Calculated properties

Calculations on C4H14F5N2Sc (Ibam, #72) with r2SCAN+rVV10 (remark: without LO-TO splitting) yield a highest optical phonon frequency at Γ of 3486 cm^-1.

With r2SCAN meta-GGA, we obtain for MgTiGa2 (P4/mmm, #123) (under uniaxial strain of -0.8% in the [001] direction) (remark: without LO-TO splitting) a highest optical phonon frequency at Γ of 328 cm^-1.

With r2SCAN meta-GGA, we obtain for MgBeGe2As4 (I-4, #82) (fixed MgBeGe2P4 cell) (remark: without LO-TO splitting) a highest optical phonon frequency at Γ of 569 cm^-1.

Calculations on MoCo2Ni (I-4m2, #119) with EAM (force field) (remark: without LO-TO splitting) yield a highest optical phonon frequency at Γ of 284 cm^-1.

Calculations on Mo4Se3 (R-3m, #166) with r2SCAN+rVV10 (remark: without LO-TO splitting) yield a highest optical phonon frequency at Γ of 350 cm^-1.

With DFT (PBEsol), we obtain for MgSnN2 (R-3m, #166) (remark: without LO-TO splitting) a highest optical phonon frequency at Γ of 584 cm^-1.

With DFT (PBEsol), we obtain for Al3As2Sb (Imm2) (+3% biaxial strain in the (010) plane) (remark: without LO-TO splitting) a highest optical phonon frequency at Γ of 336 cm^-1.

With PET-OMAD-S (machine-learned potential), we obtain for GaAlSe3 (R3c) (remark: without LO-TO splitting) a highest optical phonon frequency at Γ of 306 cm^-1.

Calculations on RbGd2CuS4 (Cmcm, #63) with r2SCAN meta-GGA (remark: without LO-TO splitting) yield a highest optical phonon frequency at Γ of 322 cm^-1.

Calculations on AgCrSnS4 (Imma, #74) with r2SCAN meta-GGA (remark: without LO-TO splitting) yield a highest optical phonon frequency at Γ of 366 cm^-1.

Calculations on Sr2Ti6O11N2 (Cm, #8) with r2SCAN meta-GGA (remark: without LO-TO splitting) yield a highest optical phonon frequency at Γ of 1001 cm^-1.

Calculations on SrCuPb (P63/mmc, #194) with HSE06 hybrid DFT (remark: doubtful: it relaxed to a cell whose proportions differ from the given one's by over 8%; without LO-TO splitting) yield a highest optical phonon frequency at Γ of 163 cm^-1.